Calculated properties

Formula, Space group, Functional, Magnetic moment [μB per formula unit]
trigonal Ga2As2Te5, "P-3m1, No. 164", rev-vdW-DF2, 0.00